Calculated properties

Q: What does DFT-r2SCAN give for the lithium scandium ruthenium oxide LiSc₂RuO₆ in #14?
A: The electron effective mass is 4.70 m_e.

Task: estimate the mBEEF result for the hafnium cadmium gallium nitride Hf₄CdGaN₂ in #187.
Answer: volume 15.7 Å³/atom

Q: What does DFT-PBEsol give for Ag2SnSe2Te in Cmc21 (remark: without LO-TO splitting)?
A: The highest zone-center phonon is 233 cm-1.

Q: What does r²SCAN+rVV10 give for Sb2Se2S in Pnma?
A: The Fröhlich coupling α of the electrons is 0.95, the binding of the electrons' large polaron is 18.8 meV, the mass of the electrons' large polaron is 0.371 mₑ, the Fröhlich coupling α of the holes is 1.75, the binding of the holes' large polaron is 35.4 meV and the mass of the holes' large polaron is 1.565 mₑ.

Q: What does r²SCAN+rVV10 give for Ba₅Ga₄Te₄S₇ in #44?
A: The bulk modulus is 39 GPa.

Task: estimate the DFT-r2SCAN result for Sc₄SnC₂As in #187.
Answer: absorption of a small sphere in water (400 to 700 nm) 20 μm²/μm³ and absorption of a small sphere in water (700 to 1350 nm) 6.1 μm²/μm³

Task: estimate the r²SCAN+rVV10 result for InSbCl₆ in #143.
Answer: volume 28.1 Å³/atom

Task: estimate the DFT-r2SCAN result for LaAlSi2 in P-3m1.
Answer: rms displacement along one axis at 0 K (La) 0.035 Å, rms displacement along one axis at 0 K (Al) 0.054 Å and rms displacement along one axis at 0 K (Si) 0.052 Å

Task: estimate the r²SCAN with spin–orbit coupling result for electrons in Ga₂TeSe₂ in #9.
Answer: highest power factor over relaxation time (with a coefficient of at least 100 microvolt per K, 300 K) 5.1 ×10¹⁰ W/(m K² s)

Q: What does DFT-r2SCAN give for intermetallic La₅Ni₆In₁₁ in #65?
A: The rms displacement at 298 K (In, a) is 0.092 Å, the rms displacement at 298 K (In, b) is 0.090 Å and the rms displacement at 298 K (In, c) is 0.093 Å.

Task: estimate the DFT-HSE06 result for a (1 0 0) slab of yttrium iron boride YFeB in #129 (3.5-Å-thick slab).
Answer: density of states within about 0.2 eV of the Fermi level 0.432 states/eV per atom, spin polarisation near the Fermi level 58.52 % and largest spin moment on one atom 2.197 μB

Task: estimate the PET-OMat-S (machine-learned potential) result for MoCo2 in Immm (+2% biaxial strain in the (001) plane).
Answer: energy relative to the unstrained cell 12.38 meV/atom and mean in-plane stress, positive in tension 7.869 GPa

Q: What does DFT-r2SCAN give for ordered In₀.₅Ga₀.₅F₃ in #148?
A: The bulk modulus is 30 GPa.

Q: What does DFT-r2SCAN give for a (1 2 0)-oriented Ba₂Si₃Te₂O₁₂ surface in #43 (remark: perhaps lowered by a distortion)?
A: The surface energy is 0.90 J/m2.

Q: What does r²SCAN with HSE06 band edges give for a H interstitial defect in Y₃CuGeS₇ in #173?
A: The transition level above valence band (+1/-1) is 1.52 eV and the transition level below conduction band (+1/-1) is 1.34 eV.

Task: estimate the DFT-r2SCAN result for the copper cobalt selenide CuCo₂Se₃ in #164.
Answer: calculated band gap 0.00 eV

Q: What does DFT-HSE06 give for the lanthanum yttrium silicide LaY₃Si₄ in #6 (Amm2 ordered phase, 39% dissimilar pairs)?
A: The density of states within about 0.4 eV of the Fermi level is 0.494 states/eV per atom.

Task: estimate the Boltzmann equation in r²SCAN+U result for Ag₂Mg₂Fe(AsO₄)₃ in #15 (temperature: 300) (remark: without scattering by spins).
Answer: mean lattice thermal conductivity in r2SCAN+U at 300 K 1.86 W/(m K), lattice thermal conductivity in its worst direction at 300 K by the Boltzmann equation in r2SCAN+U 1.33 W/(m K) and ratio of the best direction's lattice thermal conductivity to the worst's at 300 K by the Boltzmann equation in r2SCAN+U 1.68

Q: What does DFT-r2SCAN give for Y4Co2Cu in Cm?
A: The calculated band gap is 0.00 eV.

Q: What does DFT-HSE06 give for CrNb3Se6 in P6322?
A: The calculated band gap is 0.00 eV.

Task: estimate the DFT-r2SCAN result for a (2 2 1) slab of copper magnesium oxide CuMgO₂ in #67 (a half layer of O termination above a half layer of Cu, a half layer of O and Mg₂O₂).
Answer: surface energy 1.65 J/m2

Q: What does r²SCAN+rVV10 with HSE06 band edges give for a H interstitial defect in ordered Mg₀.₂₅Hg₀.₅Cd₀.₂₅Te in #121 (optimal growth conditions for forming the defect) (remark: further charges may be stable)?
A: The formation energy with Fermi level in mid gap is 1.51 eV.

Q: What does r²SCAN with spin–orbit coupling give for Zn₂Sn₂As₃N in #5 (remark: The undoped crystal's own electrons and holes change the coefficient by 10 μV/K or more up to 10¹⁹ per cm³ at 300 K, up to 10²⁰ at 600 K and up to 10²⁰ at 900 K, and the second set's often at heavier doping and lower temperature too. Those values, of which some even have their sign reversed, hang on the gap, and on giving electrons and holes the same relaxation time. r2SCAN usually makes a gap too narrow. HSE06 gives these bands a gap of 0.27 eV)?
A: The undoped conductivity over relaxation time (best conducting, 300 K) is 1.1 ×10¹⁸ per Ω m s, the undoped conductivity over relaxation time (best conducting, 600 K) is 2.9 ×10¹⁸ per Ω m s, the undoped conductivity over relaxation time (best conducting, 900 K) is 5.1 ×10¹⁸ per Ω m s, the undoped conductivity over relaxation time (second, 300 K) is 0.43 ×10¹⁸ per Ω m s, the undoped conductivity over relaxation time (second, 600 K) is 1.3 ×10¹⁸ per Ω m s and the undoped conductivity over relaxation time (second, 900 K) is 2.6 ×10¹⁸ per Ω m s.

Q: What does DD-RSH-CAM give for S vacancy in zinc-blende ZnS in F-43m?
A: The transition level above valence band (+2/0) is 1.98 eV, the transition level below conduction band (+2/0) is 2.11 eV, the transition level above valence band (0/-1) is 3.66 eV, the transition level below conduction band (0/-1) is 0.43 eV, the transition level above valence band (-1/-2) is 3.87 eV and the transition level below conduction band (-1/-2) is 0.21 eV.

Task: estimate the anisotropic Eliashberg theory in r²SCAN result for alpha2-Ti₃Al.
Answer: superconducting temperature by anisotropic Eliashberg theory in r2SCAN, with any correction for spin-orbit coupling 0.0 K

Task: estimate the r²SCAN+rVV10 result for C₁₁H₁₁N₃O₂S in #2.
Answer: electron density of states mass 4.9 m_e, effective density of conduction states at 300 K 2.7e+20 per cm³, distance to the next conduction band 0.41 eV, hole mass 2.9 m_e, hole density of states mass 4.7 m_e and effective density of valence states at 300 K 2.6e+20 per cm³

Task: estimate the DFT-r2SCAN result for Cs3Ag2YF9 in P-3m1.
Answer: electrons per atom (filled shells, F 2p) 5.7 and band centre from the Fermi level (filled shells, F 2p) -3.90 eV

Task: estimate the DFT-r2SCAN result for Tl₂PO₃ in #61.
Answer: hole mass (along a) 0.90 m_e, hole mass (along c) 3.8 m_e and hole mass (along b) 5.7 m_e

Q: What does r²SCAN+rVV10 give for the potassium copper technetium bromide KCu₂TcBr₈ in #2?
A: The volume is 28.7 Å³/atom.

Q: What does DFT-r2SCAN give for the lanthanum palladium germanide La₆PdGe₂ in #189?
A: The field gradient Vzz (Pd) is 5.05 ×10²¹ V/m², the field gradient's asymmetry (Pd) is 0.00, the quadrupole coupling size (Pd) is 80.6 MHz, the highest NQR line (Pd) is 24.2 MHz, the field gradient Vzz (Ge) is 0.65 ×10²¹ V/m² and the field gradient's asymmetry (Ge) is 0.00.

Task: estimate the r²SCAN with HSE06 band edges result for the Ga vacancy in Rh2O3(II)-type Ga₂O₃ (optimal growth conditions for forming the defect) (remark: further charges may be stable).
Answer: formation energy with Fermi level in mid gap 4.85 eV

Q: What does DFT-PBEsol give for intermetallic Pt₆CdAg₃ in #6 (+1.5% biaxial strain parallel to (010))?
A: The lowest optical phonon at the zone centre (negative if imaginary) is 33.16 cm⁻¹.